Calculated properties

PET-MAD-S 1.6 (machine-learned potential) run on HfNbC2 in P4/mmm finished: lowest ω_opt(Γ) (< 0 if imaginary) = 161.1 cm⁻¹
PET-OMat-S+D3(BJ) (machine-learned potential) run on Cu2InGaO4 in R-3m finished: lowest ω_opt(Γ) (< 0 if imaginary) = 37.31 cm⁻¹
MACE-MPA-0 (machine-learned potential) run on ScInN2 in R-3m finished: lowest ω_opt(Γ) (< 0 if imaginary) = 93.13 cm⁻¹
LDA run on half-Heusler CoNbSb finished: lowest ω_opt(Γ) (< 0 if imaginary) = 203.4 cm⁻¹
MEAM (force field) run on cubic diamond (carbon), uniaxial ε_[001] = +1.6%, ε_⊥ = 0 finished: lowest ω_opt(Γ) (< 0 if imaginary) = 692.1 cm⁻¹
revPBE run on rhombohedral aluminum carbide finished: lowest ω_opt(Γ) (< 0 if imaginary) = 166.0 cm⁻¹
GGA-PBEsol run on cubic ZnMg3O4 in No. 221, +0.75% [001]/[110] shear strain finished: lowest ω_opt(Γ) (< 0 if imaginary) = 181.5 cm⁻¹, mean high-frequency relative permittivity = 3.713, isotropically averaged refractive index n(λ → ∞) = 1.927
GGA-PBEsol run on tetragonal VTa2C3 in No. 139 finished: lowest ω_opt(Γ) (< 0 if imaginary) = 133.4 cm⁻¹
PET-OMAD-S (machine-learned potential) run on hexagonal TaHfN2 in No. 187 finished: lowest ω_opt(Γ) (< 0 if imaginary) = 113.9 cm⁻¹
r²SCAN+SOC run on cubic CdNa2Ge in No. 216 finished: lowest ω_opt(Γ) (< 0 if imaginary) = 110.1 cm⁻¹
LDA run on orthorhombic Sn2PdAu5 in No. 25 finished: lowest ω_opt(Γ) (< 0 if imaginary) = 34.22 cm⁻¹
LDA run on rutile titanium dioxide in No. 136 finished: lowest ω_opt(Γ) (< 0 if imaginary) = 94.70 cm⁻¹